{"compound": "CaNpO₄", "space_group": "C2/m", "method": "r2SCAN", "unit cell volume (Z = 2) [Å³]": 152.8}
{"compound": "RuCu₂Al₃", "space_group": "Fmm2", "method": "MACE-MPA-0 (machine-learned potential)", "unit cell volume [Å³]": 332.5, "number of atoms in the cell": 24}
{"compound": "Y₂AuAgSb₄", "space_group": "P4̄m2", "method": "r2SCAN", "unit cell volume (8 atoms) [Å³]": 195.3, "volume per atom [Å³]": 24.41}
{"compound": "δ-Y₂Si₂O₇", "space_group": "Pnma", "method": "r2SCAN", "unit cell volume [Å³]": 561.4, "number of formula units Z": 4}
{"compound": "Y2OsPt3Si4", "space_group": "P-4m2", "method": "r2SCAN", "volume of the conventional unit cell (Z = 1) [Å³]": 169.0}
{"compound": "Mn₂VTe₅", "space_group": "P1̄", "method": "r2SCAN+rVV10", "cell volume V [Å³]": 416.5, "number of formula units Z": 2, "volume per atom [Å³]": 26.03}
{"compound": "Y₈RuSi₇O₂₈", "space_group": "Cm", "method": "r2SCAN0", "volume of the conventional unit cell (Z = 2) [Å³]": 1143}
{"compound": "PtSiSb₂", "space_group": "P4/mmm", "method": "r2SCAN+rVV10", "volume of the conventional unit cell (8 atoms) [Å³]": 182.5, "volume per atom [Å³]": 22.81}
{"compound": "Na₂SnI₄", "space_group": "Cmmm", "method": "WC", "volume of the unit cell (Z = 2) [Å³]": 524.5}
{"compound": "Na₂ZnSiO₄", "space_group": "Pc", "method": "r2SCAN", "unit cell volume [Å³]": 199.2, "number of atoms in the cell": 16}
{"compound": "BiSb", "space_group": "Fm-3m", "method": "PBEsol", "unit cell volume [Å³]": 248.7, "number of atoms in the cell": 8}
{"compound": "BiAsTe₃", "space_group": "C2/m", "method": "rVV10", "cell volume [Å³]": 664.9, "number of atoms in the cell": 20}
{"compound": "Ti6Cr5Al", "space_group": "Immm", "method": "PBEsol", "unit cell volume (Z = 2) [Å³]": 333.6}
{"compound": "(OF₂)(PF₅)", "space_group": "Pm", "method": "PBE0", "cell volume [Å³]": 182.2, "number of atoms in the cell": 9}
{"compound": "BiCdSe₂Br", "space_group": "Pnma", "method": "PBE", "unit cell volume (20 atoms) [Å³]": 574.0}
{"compound": "ordered Cd₀.₂Zn₀.₈S", "space_group": "R3m", "method": "r2SCAN+rVV10", "cell volume (hexagonal axes, 30 atoms) [Å³]": 611.7, "volume per atom [Å³]": 20.39}
{"compound": "LiAuI2", "space_group": "P-42m", "method": "r2SCAN+D4", "cell volume V (Z = 2) [Å³]": 267.6, "volume per atom [Å³]": 33.45}
{"compound": "GaTaO₄", "space_group": "Cmmm", "method": "rSCAN", "cell volume (Z = 2) [Å³]": 130.7}
{"compound": "ordered ZrS₀.₅Se₀.₅Te", "space_group": "Imm2", "method": "N12", "unit cell volume (12 atoms) [Å³]": 337.0}
{"compound": "InSc2N3", "space_group": "P-3m1", "method": "PBE+rVV10L", "unit cell volume (6 atoms) [Å³]": 71.58}
{"compound": "BaAuGe", "space_group": "P6̄m2", "method": "r2SCAN", "unit cell volume [Å³]": 84.75, "number of formula units Z": 1}
{"compound": "GeSi₂", "space_group": "Imma", "method": "PBEsol", "cell volume V (Z = 4) [Å³]": 250.4}
{"compound": "ordered Hg₀.₅Zn₀.₅Te", "space_group": "P3m1", "method": "Stillinger-Weber (force field)", "unit cell volume [Å³]": 123.5, "number of atoms in the cell": 4, "volume per atom [Å³]": 30.88}
{"compound": "IrSF", "space_group": "P42mc", "method": "r2SCAN+rVV10", "unit cell volume (6 atoms) [Å³]": 86.76, "volume per atom [Å³]": 14.46}